Simulation summary

According to the study of a defect (r2SCAN, against HSE06's band edges, with one trapped carrier's self-interaction removed), a vacancy on the Rh sublattice in RhSc₃O₆ (space group #148) has a defect formation energy for a midgap Fermi level, minimized over the allowed atomic chemical potentials of 1.49 eV and a ΔH_f of the defect at E_F = E_VBM + E_g/2 on its energetically preferred site, in its most favorable growth limit of 1.49 eV.